DFT results

With VASP (PBE, initial state), we obtain for the Si–CH2–Si(O)(O) dimer capped with H3CO– (left) and –Br (right) at a strain of +1% a shift of the oxygen 1s core level of -0.39 eV and a 2p core-level shift (CLS) of the right-hand silicon atom of 1.67 eV.
With r2SCAN ΔSCF with a full core hole, we obtain for the F–Si(CH2)–O–Si–CH3 dimer under +2% strain a shift of the oxygen 1s core level of -0.60 eV, a Si 2p chemical shift for the left atom of 1.89 eV and a 2p core-level shift (CLS) of the right-hand silicon atom of 1.16 eV.